Simulation summary

SrTiOsO₆ [C2]
functional: r2SCAN shifted to the HSE06 gap
refractive index in the long-wavelength limit: 2.23
electronic dielectric constant: 4.98
refractive index at a wavelength of 589 nm: 2.25
double refraction at long wavelengths: 0.244
birefringence Δn at 589 nm: 0.293
absorption threshold for vertical transitions at α = 1 μm⁻¹: 1.82 eV

Tl₅Se₂I [I4/mcm]
functional: r2SCAN+rVV10
bulk modulus K: 25 GPa